Simulation summary

| Formula | Space group | System | Theory | Remark | Result |
|---|---|---|---|---|---|
| VCr5Rh6 | Immm | - | r2SCAN meta-GGA | - | plasma frequency 3.40 eV; rms Fermi velocity 2.54 ×10⁵ m/s; resistivity times mean free path 12.0 ×10⁻¹⁶ Ω m²; lowest plasma frequency 2.95 eV; highest plasma frequency 3.79 eV; resistivity times mean free path along best axis 9.42 ×10⁻¹⁶ Ω m² |
| CuAl5Se8 | P-42m | - | r2SCAN meta-GGA | - | rms displacement at 298 K (Cu, c) 0.133 Å; rms displacement at 298 K (Cu, perpendicular to c) 0.138 Å; rms displacement at 298 K (Al, c) 0.101 Å; rms displacement at 298 K (Al, perpendicular to c) 0.097 Å; rms displacement at 298 K (Se, c) 0.097 Å; rms displacement at 298 K (Se, perpendicular to c) 0.100 Å |
| Cs2Tl2PtO6 | C2/m | - | HSE06 hybrid DFT | - | calculated band gap 2.41 eV |
| hexagonal Pt2Si3(0001) on tetragonal ZnSnP2(110) | - | - | r2SCAN+rVV10 with HSE06 band edges | this method failed a lab check: a barrier's change between two metals on one substrate | electron barrier 1.07 eV; hole barrier 0.65 eV |
| SbAs3 | R3m | - | r2SCAN+rVV10 | - | volume 23.9 Å³/atom |
| Bi4Cu4Se9 | Pnma | - | r2SCAN meta-GGA | - | band centre from the valence band top (filled shells, Se 4p) -3.33 eV |
| CaSn2 | P-3m1 | - | r2SCAN meta-GGA | - | lowest optical phonon at the zone centre (negative if imaginary) 129.3 cm⁻¹ |
| monoclinic Bi2O3(10-1)/cubic Si(100) heterojunction | - | - | r2SCAN+rVV10 with HSE06 band edges | - | valence offset (film less substrate) -1.55 eV |
| Rb2Co2PaO6 | Cm | - | r2SCAN+U | - | effective density of valence states at 300 K 2.3e+20 per cm³; distance to the next valence band of its spin 0.20 eV; distance to the valence top of the other spin 0.39 eV |
| Cs2LiAuF6 | I4/mmm | +2.25% shear strain between [110] and [001] | r2SCAN+D3(BJ) | - | lowest optical phonon at the zone centre (negative if imaginary) 62.98 cm⁻¹; mean electronic relative permittivity 2.616; long-wavelength refractive index (mean over directions) 1.617 |
| BaBiF6 | P4_2/mcm | - | r2SCAN meta-GGA | elastically unstable | elastic constant (C11) 69.5 GPa; elastic constant (C12) 52.2 GPa; elastic constant (C13) 38.5 GPa; elastic constant (C33) 49.2 GPa; elastic constant (C44) -3.0 GPa; elastic constant (C66) 36.7 GPa |
| alpha-cristobalite germanium(IV) oxide | - | (101) surface plane, outermost layer O, subsurface O and Ge | r2SCAN meta-GGA | - | filled surface states above valence top 0.69 eV; empty surface states below conduction bottom 0.27 eV; tensile surface stress averaged over directions 0.5 N/m |
| Ca3Cu8Zn | R3m | - | r2SCAN meta-GGA | - | unscreened plasma energy of free electrons 3.73 eV; least unscreened plasma energy over polarisations 3.27 eV; lowest plasmon 10.07 eV; plasmonic quality −ε1/ε2 at 633 nm 0.76; sunlight absorbed by an opaque piece 30 %; daylight through a 10 nm film 37 % |
| TlPuSn2Cl8 | P-1 | - | r2SCAN+rVV10 | - | nearest neighbours (Sn–Cl) 2.52 Å; nearest neighbours (Pu–Cl) 2.72 Å; nearest neighbours (Tl–Cl) 3.12 Å |
| Cu2SiSe3 | Imm2 | - | HSE06 hybrid DFT | - | calculated least direct gap 0.57 eV; calculated band gap with spin-orbit coupling 0.50 eV; calculated least direct gap with spin-orbit coupling 0.55 eV |
| Pnma NiSi(001) on Pmc21 ScAlN2(010) [wurtzite (10-10)] | - | - | r2SCAN+rVV10 | - | shortest distance across 1.78 Å; interface dipole 2.50 eV |
| CaZnO2 | Pna2_1 | substitutional nitrogen impurity at the oxygen site (N(O)), site 4a at 0.1 0.14 0.45 | r2SCAN with HSE06 band edges | - | transition level above valence band (+1/0) 1.01 eV; transition level below conduction band (+1/0) 2.83 eV; transition level above valence band (0/-1) 2.20 eV; transition level below conduction band (0/-1) 1.64 eV |
| GdRuO4 | C2/c | - | r2SCAN meta-GGA | - | bulk over shear modulus 2.16; longitudinal sound speed 6.04 km/s; transverse sound speed 3.23 km/s; mean sound speed 3.61 km/s; Debye temperature 466 K; minimum lattice thermal conductivity 1.3 W/(m K) |
| tantalum(IV) telluride | C2/m | (001) surface plane, outermost layer 2 Te, subsurface Ta | r2SCAN+rVV10 | - | surface energy 0.18 J/m2 |
| Mg3Zn3S2Se2Te2 | P1 | - | r2SCAN meta-GGA | - | mean distance from Mg to its 4 nearest neighbours 2.601 Å |
| W3IrC2 | P-6m2 | - | r2SCAN meta-GGA | - | root-mean-square Fermi velocity 5.56 10⁵ m/s; plasma frequency along a 4.80 eV; plasma frequency along b 4.80 eV; plasma frequency along c 1.94 eV |
| potassium hydride | Fm-3m | n-type carriers | r2SCAN + SOC | - | Seebeck coefficient at 300 K (doping 1e+18 per cm³) -539 μV/K; Seebeck coefficient at 300 K (doping 1e+19 per cm³) -343 μV/K; Seebeck coefficient at 300 K (doping 1e+20 per cm³) -159 μV/K; Seebeck coefficient at 300 K (doping 1e+21 per cm³) -43 μV/K |
| Na2TlGdO4 | Fmmm | - | r2SCAN meta-GGA | - | Neel temperature 0.94 K; mean field temperature 7.8 K; Curie Weiss temperature -7.9 K |
| RbMgP | P4/nmm | at 600 K | r2SCAN+rVV10 | - | median free path (heat carriers) 18 nm; median speed (heat carriers) 2.4 km/s; median lifetime (heat carriers) 6.4 ps |